Compound, Space group, System, Functional, Result
CuScHfS4, Imma, -, HSE06+SOC, intrinsic Seebeck coefficient at 600 K -202 μV/K; intrinsic Seebeck coefficient at 900 K -114 μV/K
Sc4SnTe3, Pm-3m, -, WC, DOS within ~0.2 eV of EF 0.487 states/eV per atom
Ag4TeO5, I4/m, -, r²SCAN, shear modulus μ 33 GPa; Young modulus 90 GPa
MgAl2Se4 (0001)/rhombohedral LaAlO3 (0001) stack, -, -, r²SCAN+rVV10, work per unit area to separate the interface into two free surfaces 0.28 J/m²; shortest nearest-neighbor distance across the interface 3.17 Å; interfacial dipole shift 0.00 eV
Zr3GaC(1 3 0) surface, Cmcm, slab: large, "BEEF-vdW, on RPBE's structures", energy of adsorption Ead of hydrogen at the BEEF-vdW level -1.06 eV
Hf20Ag3Sn12Ge, P-31m, -, r²SCAN, calculated density 11.92 g/cm3; decomposition energy ΔEd (compound minus competing phases) 13 meV atom⁻¹; cohesive energy Ec 5.42 eV atom⁻¹; DOS(EF) 0.61 per eV per atom
Y2InN, P63/mmc, -, r²SCAN, R at λ = 450 nm 45 %; R at λ = 550 nm 48 %; R at λ = 633 nm 52 %; R at λ = 650 nm 52 %
Sc4SbPSe2, P2/m, -, r²SCAN, dNN(Sc–P) 2.65 Å; dNN(Sc–Se) 2.72 Å; dNN(Sc–Sb) 2.82 Å
Sc6Zn2CN, Fm-3m, -, r²SCAN, Re(ε) at 633 nm 18; Im(ε) at 633 nm 16
TaFe4Pd, F-43m, -, MACE-MPA-0 (machine-learned potential), volume 13 Å³/atom
Pb2AlNbO6, Pmm2, -, SCAN+rVV10, calculated electronic band gap 2.0 eV
LaCu2Si2, I4/mmm, -, r²SCAN, average La vibrational frequency ωav 124 1/cm; average Cu vibrational frequency ωav 139 1/cm; average Si vibrational frequency ωav 284 1/cm